First-principles data

Compound & Space group & Functional & Result \\
\hline
BaAgAl2 & R-3m, No. 166 & r²SCAN & mean Bader basin volume V_Bader of Ba 32.0 Å^3; mean Bader basin volume V_Bader of Ag 33.0 Å^3; mean Bader basin volume V_Bader of Al 21.6 Å^3 \\
Hf3ZrSb2P2 & P3m1, No. 156 & r²SCAN & mean Bader basin volume V_Bader of Hf 14.4 Å^3; mean Bader basin volume V_Bader of Zr 14.7 Å^3; mean Bader basin volume V_Bader of Sb 30.7 Å^3; mean Bader basin volume V_Bader of P 23.3 Å^3 \\
LaY3Al8 & P3m1 & r²SCAN & mean Bader basin volume V_Bader of La 23.2 Å^3; mean Bader basin volume V_Bader of Y 17.2 Å^3; mean Bader basin volume V_Bader of Al 21.8 Å^3 \\
Ni2VBO6 & Pnma & r2SCAN+U & mean Bader basin volume V_Bader of Ni 8.5 Å^3; mean Bader basin volume V_Bader of V 6.5 Å^3; mean Bader basin volume V_Bader of B 1.2 Å^3; mean Bader basin volume V_Bader of O 11.1 Å^3 \\
Cs2Li2SiSe4 & P-1, No. 2 & r2SCAN+rVV10 & mean Bader basin volume V_Bader of Cs 39.0 Å^3; mean Bader basin volume V_Bader of Li 3.7 Å^3; mean Bader basin volume V_Bader of Si 8.4 Å^3; mean Bader basin volume V_Bader of Se 42.2 Å^3 \\
Tl3CeAc2Te6 & C2/m, No. 12 & r2SCAN+rVV10 & mean Bader basin volume V_Bader of Tl 33.3 Å^3; mean Bader basin volume V_Bader of Ce 23.3 Å^3; mean Bader basin volume V_Bader of Ac 27.7 Å^3; mean Bader basin volume V_Bader of Te 47.6 Å^3 \\
Sc10RuAl3 & P6_3/mmc, No. 194 & r²SCAN & mean Bader basin volume V_Bader of Sc 16.8 Å^3; mean Bader basin volume V_Bader of Ru 37.7 Å^3; mean Bader basin volume V_Bader of Al 33.3 Å^3 \\
Ca2Rh4SnGe3 & P-4m2 & r²SCAN & mean Bader basin volume V_Bader of Ca 13.5 Å^3; mean Bader basin volume V_Bader of Rh 21.6 Å^3; mean Bader basin volume V_Bader of Sn 19.6 Å^3; mean Bader basin volume V_Bader of Ge 17.6 Å^3 \\
BaIn2Ga2 & I4/mmm, No. 139 & r²SCAN & mean Bader basin volume V_Bader of Ba 27.9 Å^3; mean Bader basin volume V_Bader of In 26.8 Å^3; mean Bader basin volume V_Bader of Ga 24.1 Å^3 \\
La4NiGa & C2/c, No. 15 & r²SCAN & mean Bader basin volume V_Bader of La 29.9 Å^3; mean Bader basin volume V_Bader of Ni 22.6 Å^3; mean Bader basin volume V_Bader of Ga 34.0 Å^3 \\
Rb3KRh2O6 & C2/m & r²SCAN & mean Bader basin volume V_Bader of Rb 27.8 Å^3; mean Bader basin volume V_Bader of K 19.2 Å^3; mean Bader basin volume V_Bader of Rh 22.7 Å^3; mean Bader basin volume V_Bader of O 19.1 Å^3 \\
La6Co2Au & Immm & r²SCAN & mean Bader basin volume V_Bader of La 28.2 Å^3; mean Bader basin volume V_Bader of Co 22.2 Å^3; mean Bader basin volume V_Bader of Au 38.2 Å^3 \\
Na3MgIn3I8 & R-3m, No. 166 & r2SCAN+rVV10 & mean Bader basin volume V_Bader of Na 10.2 Å^3; mean Bader basin volume V_Bader of Mg 6.8 Å^3; mean Bader basin volume V_Bader of In 32.6 Å^3; mean Bader basin volume V_Bader of I 52.1 Å^3 \\
Ca2MgAg & Amm2 & r²SCAN & mean Bader basin volume V_Bader of Ca 18.3 Å^3; mean Bader basin volume V_Bader of Mg 33.1 Å^3; mean Bader basin volume V_Bader of Ag 49.5 Å^3 \\
γ-MoNi3 & - & r²SCAN & mean Bader basin volume V_Bader of Mo 12.9 Å^3; mean Bader basin volume V_Bader of Ni 11.1 Å^3 \\
Li4RaN2 & I4_1/amd, No. 141 & r²SCAN & mean Bader basin volume V_Bader of Li 3.7 Å^3; mean Bader basin volume V_Bader of Ra 33.0 Å^3; mean Bader basin volume V_Bader of N 30.1 Å^3 \\
inverse weberite MnFeF5·2H2O & - & r2SCAN+U & mean Bader basin volume V_Bader of Mn 9.9 Å^3; mean Bader basin volume V_Bader of Fe 7.2 Å^3; mean Bader basin volume V_Bader of O 17.9 Å^3; mean Bader basin volume V_Bader of H 1.9 Å^3; mean Bader basin volume V_Bader of F 14.6 Å^3 \\
V2Fe2Co & Cmcm, No. 63 & r²SCAN & mean Bader basin volume V_Bader of V 10.2 Å^3; mean Bader basin volume V_Bader of Fe 13.1 Å^3; mean Bader basin volume V_Bader of Co 13.6 Å^3 \\
Ta2NiS5 & Cmcm, No. 63 & r2SCAN+rVV10 & mean Bader basin volume V_Bader of Ni 11.3 Å^3; mean Bader basin volume V_Bader of Ta 11.8 Å^3; mean Bader basin volume V_Bader of S 24.5 Å^3 \\
YMnW2O8 & P1 & r2SCAN+U & mean Bader basin volume V_Bader of Y 12.2 Å^3; mean Bader basin volume V_Bader of Mn 11.3 Å^3; mean Bader basin volume V_Bader of W 9.5 Å^3; mean Bader basin volume V_Bader of O 13.5 Å^3 \\
Ru3Rh13 & Amm2 & r²SCAN & mean Bader basin volume V_Bader of Ru 13.4 Å^3; mean Bader basin volume V_Bader of Rh 13.7 Å^3 \\
MgBi2 & C2/m, No. 12 & r2SCAN+rVV10 & mean Bader basin volume V_Bader of Mg 8.2 Å^3; mean Bader basin volume V_Bader of Bi 39.4 Å^3 \\
KUVCl6 & P-31c, No. 163 & r2SCAN+U+rVV10 & mean Bader basin volume V_Bader of K 21.4 Å^3; mean Bader basin volume V_Bader of U 21.9 Å^3; mean Bader basin volume V_Bader of V 11.5 Å^3; mean Bader basin volume V_Bader of Cl 34.0 Å^3 \\
Y2CuGe6 & Amm2, No. 38 & r²SCAN & mean Bader basin volume V_Bader of Y 15.7 Å^3; mean Bader basin volume V_Bader of Cu 14.2 Å^3; mean Bader basin volume V_Bader of Ge 21.6 Å^3 \\